Compound & Symmetry & Case & Theory & Remark & Result \\
\hline
CoGe$_2$Ni$_3$ & P4mm, #99 & - & r²SCAN-L & - & spectral reflectance at 589 nm 58.27 %; refractive index at a wavelength of 589 nm 3.203; extinction coefficient at 589 nm 3.611; refractive index at a wavelength of 193 nm 1.345; extinction coefficient at 193 nm 1.952 \\
CsGeHgRbSe$_4$ & I$\bar{4}$, #82 & - & PET-OMAD-S (machine-learned potential) & - & atomic volume 32.7 Å3/atom \\
rock-salt MgO & - & missing Mg atom paired with N at the O position & r²SCAN & N_O–v_Mg can rearrange into a lower defect & pairing energy (energy cost of separating the pair) for N$_\text{O}$[+] + V$_\text{Mg}$[0] ⇌ (N$_\text{O}$-V$_\text{Mg}$)[+] 2.64 eV; pairing energy (energy cost of separating the pair) for N$_\text{O}$[+] + V$_\text{Mg}$[2-] ⇌ (N$_\text{O}$-V$_\text{Mg}$)[-] 1.42 eV; pairing energy (energy cost of separating the pair) for N$_\text{O}$[0] + V$_\text{Mg}$[2-] ⇌ (N$_\text{O}$-V$_\text{Mg}$)[2-] 0.29 eV; pairing energy (energy cost of separating the pair) for N$_\text{O}$[-] + V$_\text{Mg}$[2-] ⇌ (N$_\text{O}$-V$_\text{Mg}$)[3-] -1.64 eV \\
FePS & P2/m, #10 & - & r²SCAN & - & V$_{zz}$(P) -5.73 ×10²¹ V/m²; electric field gradient asymmetry η at the phosphorus nucleus 0.47; V$_{zz}$(S) 13.0 ×10²¹ V/m²; electric field gradient asymmetry η at the sulfur nucleus 0.17; S quadrupolar coupling constant C$_Q$ (absolute value) 21.8 MHz; highest nuclear quadrupole resonance frequency of sulfur 11.0 MHz \\